compound	space group	system	functional	remark	result
AgAs3Rb2Se6	P21/c, No. 14	Ag-on-As antisite, site 4e at 0.28 0.09 0.65	r²SCAN+rVV10 with HSE06 band edges	-	transition level above valence band (+1/0) 0.09 eV; transition level below conduction band (+1/0) 2.05 eV; transition level above valence band (0/-1) 0.62 eV; transition level below conduction band (0/-1) 1.52 eV; transition level above valence band (-1/-2) 1.14 eV; transition level below conduction band (-1/-2) 1.00 eV
Sc6Mg2Fe	Amm2	-	r²SCAN	-	states at the Fermi level per eV per atom of its element (Sc 3d) 1.04; states at the Fermi level per eV per atom of its element (Fe 3d) 0.28
CaO6Sc2Ti	R3, No. 146	missing Ca atom	DD-RSH-CAM	-	transition level above valence band (+4/+3) 1.58 eV; transition level below conduction band (+4/+3) 5.07 eV; transition level above valence band (-1/-2) 2.29 eV; transition level below conduction band (-1/-2) 4.36 eV
Mn2Pt3Ti	Cmmm, No. 65	-	r²SCAN	-	net moment 0.22 μB/atom
Al3CoSn2Zr3	P-62m, No. 189	-	r²SCAN	-	net moment 0.17 μB/atom
PdTe	F-43m, No. 216	-	GGA-PBEsol	-	density of states within about 0.2 eV of the Fermi level 0.793 states/eV per atom; mean Fermi velocity 7.512 10⁵ m/s; shear modulus (Hill average) 1.63 GPa; Young's modulus (Hill average) 4.87 GPa; energy relative to the P63/mmc structure 271.3 meV/atom; Poisson's ratio (Hill average) 0.490
InNi2Ti2	P4/mbm, No. 127	-	r²SCAN	-	field gradient Vzz (Ti) 3.53 ×10²¹ V/m²; field gradient's asymmetry (Ti) 0.43; quadrupole coupling size (Ti) 21.1 MHz; highest NQR line (Ti) 4.43 MHz; field gradient Vzz (Ni) -3.31 ×10²¹ V/m²; field gradient's asymmetry (Ni) 0.88
BaNb7O9	P4/mmm, No. 123	C-on-O substitution (site 3 of 4), 11.1% C	optPBE-vdW	-	density of states within about 0.4 eV of the Fermi level 0.324 states/eV per atom
SnGeO4	I41md	electrons	r²SCAN + SOC	-	Seebeck coefficient at 900 K (doping 1e+18 per cm³) -453 μV/K; Seebeck coefficient at 900 K (doping 1e+19 per cm³) -259 μV/K; Seebeck coefficient at 900 K (doping 1e+20 per cm³) -99 μV/K
Ca6IrPdSr2	Fm-3m, No. 225	-	r²SCAN	-	net moment 0.13 μB/atom
C16H8F3NS3	P-1, No. 2	-	r²SCAN+rVV10	-	mean Bader basin volume (C) 10.0 Å³; mean Bader basin volume (H) 6.5 Å³; mean Bader basin volume (N) 15.2 Å³; mean Bader basin volume (S) 24.9 Å³; mean Bader basin volume (F) 15.2 Å³
AgAlO2	P63/mmc, No. 194	Si-on-Al substitution, in equilibrium with the phases into which the crystal would decompose	r²SCAN with HSE06 band edges	further charges may be stable	formation energy with Fermi level at valence band top (charge 0) 2.62 eV